Computed values

Formula & Space group & Functional & Volume of the unit cell (28 atoms) [Å³] & Volume per atom [Å³] \\
\hline
Ba$_{4}$NbScSe$_{8}$ & C2/m & PBEsol & 832.0 & 29.71 \\